Formula  Space group  Functional  Result
Zn4SbPN6  #8  DFT-PBEsol  volume of the unit cell 279.0 Å³; number of formula units Z 2
Mg4Se3S  #25  r2SCAN+rVV10  conventional cell volume 200.9 Å³; number of formula units Z 1